Simulation summary

r²SCAN run on RuSi₄P₄ (#1) (remark: signs depend on the cell's orientation) finished: d21 = -0.2 pC/N, d22 = 0.5 pC/N, d23 = 0.5 pC/N, d24 = 0.2 pC/N, d25 = 0.0 pC/N, d26 = 0.4 pC/N
r²SCAN+rVV10 and r²SCAN run on Ge₃Te₂Se (#156) (remark: signs depend on the cell's orientation) finished: d15 = 156 pC/N, d22 = 56.0 pC/N, d31 = -12.7 pC/N, d33 = 65.6 pC/N
r²SCAN run on Er3CuSnS7 (P63) (remark: signs depend on the cell's orientation) finished: d14 = 3.2 pC/N, d15 = 6.1 pC/N, d31 = 4.0 pC/N, d33 = -12.6 pC/N
r²SCAN+rVV10 and r²SCAN run on BaLa₂S₄ (#122) (remark: signs depend on the cell's orientation) finished: d14 = -11.6 pC/N, d36 = -10.5 pC/N
r²SCAN+rVV10 and r²SCAN run on Ag₂CdSiTe₂Se₂ (#5) (remark: signs depend on the cell's orientation) finished: d34 = -3.6 pC/N, d36 = -6.9 pC/N
r²SCAN run on CuHg2AlS4 (I-4) (remark: signs depend on the cell's orientation) finished: d14 = -14.6 pC/N, d15 = 1.3 pC/N, d31 = -0.4 pC/N, d36 = -16.4 pC/N
r²SCAN+U and HSE06 run on Mg₂MnWO₆ (#146) (remark: signs depend on the cell's orientation) finished: d11 = 2.9 pC/N, d14 = -8.3 pC/N, d15 = 16.3 pC/N, d22 = 3.8 pC/N, d31 = 0.5 pC/N, d33 = 2.6 pC/N
r²SCAN and HSE06 run on Ba₃NbO₆ (#1) (remark: signs depend on the cell's orientation) finished: d11 = 7.4 pC/N, d12 = 11.1 pC/N, d13 = -14.7 pC/N, d14 = 6.2 pC/N, d15 = 14.7 pC/N, d16 = 14.0 pC/N
r²SCAN+U and HSE06 run on Ti₂VO₃(PO₄) (#1) (remark: signs depend on the cell's orientation) finished: d31 = 2.8 pC/N, d32 = -2.5 pC/N, d33 = 2.7 pC/N, d34 = 1.6 pC/N, d35 = -8.6 pC/N, d36 = -4.4 pC/N
r²SCAN run on TlVO₂(SO₄)·3H₂O (#4) (remark: signs depend on the cell's orientation) finished: d34 = -0.1 pC/N, d36 = 8.4 pC/N
r²SCAN+rVV10 and r²SCAN run on Be₂(BO₃)(OH)·H₂O (#1) (remark: signs depend on the cell's orientation) finished: d11 = 0.7 pC/N, d12 = -0.4 pC/N, d13 = -0.6 pC/N, d14 = 1.3 pC/N, d15 = 15.0 pC/N, d16 = 0.8 pC/N
r²SCAN+rVV10 and r²SCAN run on zinc-blende MgSe (#216) (remark: signs depend on the cell's orientation) finished: d14 = 9.5 pC/N
r²SCAN run on TeO₂ (#5) (remark: signs depend on the cell's orientation) finished: d34 = -200 pC/N, d36 = 82.5 pC/N